* CaLaCo₂Si₄ (Amm2): r2SCAN+rVV10 volume per atom 17.2 Å³/atom
* Sc₆NbAl₃ (P2₁/m): r2SCAN volume per atom 20.7 Å³/atom